First-principles data

GFN1-xTB (tight binding) predicts that Si2GeSn (R3m) has a unit cell volume (hexagonal axes) of 295.0 Å³ and a number of formula units Z of 3.
PW91 predicts that ScTaIn2As2 (F222) has a unit cell volume (24 atoms) of 480.2 Å³ and a volume per atom of 20.01 Å³.
MACE-MPA-0 (machine-learned potential) predicts that Li2SrMgAsPO8 (P3) has a unit cell volume of 162.4 Å³ and a number of atoms in the cell of 14.
DFT-r2SCAN predicts that RbBi3F10 (Fm-3m) has a unit cell volume (112 atoms) of 1740 Å³ and a volume per atom of 15.54 Å³.
PET-MAD-S 1.6 (machine-learned potential) predicts that WMoGe2Si2 (Cmmm) has a unit cell volume of 170.0 Å³ and a number of atoms in the cell of 12.
r2SCAN+D3(BJ)+SOC predicts that NaHg2GaS4 (sodium mercury gallium sulfide) (I-42m) has a unit cell volume (Z = 2) of 382.1 Å³.
DFT-r2SCAN predicts that Eu2NiPdZn2Al4 (Amm2) has a unit cell volume (Z = 2) of 379.2 Å³.
SevenNet-0 (machine-learned potential) predicts that CuS (P42/mmc) has a unit cell volume (4 atoms) of 72.66 Å³.
PET-OMAD-S+D3(BJ) (machine-learned potential) gives YScInN3 (yttrium scandium indium nitride) (P3m1) a unit cell volume of 74.02 Å³, a number of formula units Z of 1 and a volume per atom of 12.34 Å³.
DFT-r2SCAN gives the V-Mn-Co compound VMnCo6 (Amm2) a unit cell volume of 163.8 Å³ and a number of formula units Z of 2.
DFT-PBE predicts that NiRu3Si8 (nickel ruthenium silicide) (Pm-3m) has a unit cell volume of 176.8 Å³, a number of formula units Z of 1 and a volume per atom of 14.73 Å³.
r2SCAN+rVV10 predicts that Dy4Ni3Ge (dysprosium nickel germanide) (Pmm2) has a unit cell volume (8 atoms) of 161.5 Å³ and a volume per atom of 20.19 Å³.
DFT (LDA) predicts that CaRuCuSi2 (calcium ruthenium copper silicide) (I-4m2) has a unit cell volume (Z = 2) of 156.9 Å³.
DFT-PBEsol predicts that alpha-ThSi2-type lanthanum disilicide has a unit cell volume of 252.1 Å³ and a number of atoms in the cell of 12.
DFT-r2SCAN predicts that K3PdO2 (potassium palladium oxide) (C2/m) has a unit cell volume (Z = 2) of 262.0 Å³.
DFT-r2SCAN gives Mg3SeTe2 (C2/m) a unit cell volume (Z = 4) of 582.9 Å³.
SG4 predicts that the Ti-W compound TiW (I4/mmm) has a unit cell volume (Z = 8) of 253.1 Å³.
DFT-PBEsol gives the Mo-Pd compound MoPd3 (R-3m) a unit cell volume (hexagonal axes) of 175.8 Å³, a number of atoms in the cell of 12 and a volume per atom of 14.65 Å³.
DFT-r2SCAN gives Cs2InBr3Cl2 (Cm) a unit cell volume of 636.0 Å³, a number of formula units Z of 2 and a volume per atom of 39.75 Å³.
DFT-r2SCAN gives the Ba-Pt-Ga compound Ba3Pt8Ga (R3m) a unit cell volume (hexagonal axes) of 742.0 Å³ and a number of formula units Z of 3.
r2SCAN+U gives vanadium oxydifluoride (P4/nmm) a unit cell volume (Z = 2) of 110.6 Å³.
DFT-r2SCAN gives the Pt-Ga-Al compound PtGaAl2 (Cmcm) a unit cell volume of 263.8 Å³ and a number of formula units Z of 4.
r2SCAN+rVV10 gives Ga2Bi2Se5 (P-3m1) a unit cell volume of 226.3 Å³ and a number of formula units Z of 1.
r2SCAN+rVV10 predicts that ordered ZrI0.5Br1.5 (Pm) has a unit cell volume (12 atoms) of 321.8 Å³.